compound & symmetry & case & theory & remark & result \\
\hline
scandium aluminum nitride ScAl$_{2}$N$_{3}$ & P3m1 & at 16 gigapascals & r²SCAN & - & volume 10.9 Å³/atom \\
telluronevskite (Bi3TeSe2) & P-3m1 & - & r²SCAN+rVV10 & may be too low, without LO-TO splitting & max. phonon frequency 166 1/cm \\
Rb$_{2}$Se$_{3}$(110) with an Ag(111) overlayer & - & - & r²SCAN+rVV10 & - & closest atomic contact across the interface 2.63 angstrom; interface dipole 1.05 eV \\
alpha-Mn2V2O7 & P-1 & - & r²SCAN+U & - & VB effective density of states at room temperature 1.9e+20 per cm³; energy offset ΔE to the next same-spin valence band 0.02 eV; splitting between the highest spin-up and highest spin-down valence states 2.02 eV \\
lutetium yttrium cobalt carbide LuYCo$_{2}$C$_{2}$ & P$\bar{4}$m2 & double counting: fixed, bands: pbesol, kelvin: 600 & PBEsol+DMFT at 600 K with a fixed double counting, paramagnetic & - & band gap of the paramagnetic state from DMFT 0.0 eV; DMFT mass enhancement 2.22; Sommerfeld parameter γ per f.u. in dynamical mean-field theory (DMFT) 37.1 mJ/(mol K²); largest long-lived local moment along one axis in paramagnetic DMFT 0.63 μ_B; largest DMFT instantaneous local moment m$_{inst}$ along the spin quantisation axis 1.54 μ_B \\
RbHf7Nb2N10 & P-6m2 & - & r²SCAN & - & net magnetization 0.00 μ_B/atom \\
Y5Ni2Cu & I4/mcm & - & r²SCAN & - & real part of the dielectric function at 633 nm -4.9; ε$_{2}$ at 633 nm 16 \\
Pt-Cu-Al compound Pt$_{2}$CuAl & P4mm & - & r²SCAN & - & volume 14.2 Å³/atom \\